Computed values

TiTc2Ga in P4/mmm by r²SCAN (remark: the magnetic order is undecided) => net moment per formula unit 0.00 μB
LiBe3GaS5 in P1 by r²SCAN => net magnetic moment 0.00 μB per formula unit
FePt9Zn2 in P4/mmm by r²SCAN => total spin moment 0.00 μB/formula unit
Mg2CdZn2S5 (magnesium cadmium zinc sulfide) in Pm, no. 6 by r²SCAN => net magnetisation per formula unit 0.00 Bohr magnetons
Sm2Zr3F16 in P422 by r²SCAN (remark: 4f moments left out) => magnetic moment 0.00 μB/formula unit
YOsAl in Imma by r²SCAN => total magnetic moment per formula unit 0.00 μB
Mn-Pt compound MnPt7 in Cmmm, no. 65 by r²SCAN+SOC (remark: another spin order may be lower) => total magnetization 5.09 μB per formula unit
KFe2As2 in I4/mmm by r²SCAN (remark: other calculations of this phase find no net moment) => magnetic moment 2.32 μB/formula unit
Ta2Re3Si (tantalum rhenium silicide) in P63/mmc, no. 194 by r²SCAN => total spin moment 0.00 μB per formula unit
Pd-Ni-In compound PdNi2In in P4/mmm, no. 123 by HSE (remark: doubtful: it relaxed to a cell whose proportions differ from the given one's by over 8%; another spin order may be lower) => total spin moment per formula unit 1.60 μB
Ti-Mo-Pb compound Ti2MoPb2 in P4/mmm, no. 123 by r²SCAN => total spin moment 0.00 μB/formula unit
Bi2OS2 in C2/m, no. 12 by r²SCAN+D4 => magnetic moment per formula unit 0.00 μB
Hf4TiN5 (hafnium titanium nitride) in C2/m, no. 12 by r²SCAN => total spin moment 0.00 μB per formula unit
δ-WN in P-6m2, no. 187 by r²SCAN => net moment per formula unit 0.00 μB
Pd-Co-In compound Pd3Co2In2 in C2/m, no. 12 by GGA-PBEsol (remark: another spin order may be lower) => net magnetisation per formula unit 3.15 Bohr magnetons
spinel Ni2GeO4 by optB88-vdW+U (remark: other calculations of this phase find no net moment) => total spin moment per formula unit 4.00 μB